First-principles data

We ran r²SCAN+rVV10 on CH$_4$LiN$_3$ (P2$_1$/c) and found that its calculated band gap is 4.78 eV.
We ran hybrid DFT (HSE06) on Rb$_2$Ir$_3$NbO$_{12}$ (C2) and found that its calculated band gap is 0.45 eV.
We ran hybrid DFT (HSE06) on Ba$_2$Se$_3$ (Cmc2$_1$) and found that its calculated band gap is 2.10 eV.
When ScIrAl$_2$ (Cmcm) is calculated with DFT (r2SCAN), the calculated band gap is 0.00 eV.
We ran DFT (r2SCAN) on EuPdCd (Pnma) and found that its calculated band gap is 0.00 eV.
We ran hybrid DFT (HSE06) on a (110)-oriented MgC$_2$ surface (P4$_2$/mnm) (8.3 Å film) and found that its calculated band gap is 3.99 eV.
We ran hybrid DFT (HSE06) on Ba$_3$MgNb$_{32}$O$_{56}$ (Pm) and found that its calculated band gap is 0.87 eV.
When C$_{20}$H$_{18}$N$_2$O$_8$ (P-1) is calculated with hybrid DFT (HSE06), the calculated band gap is 3.20 eV.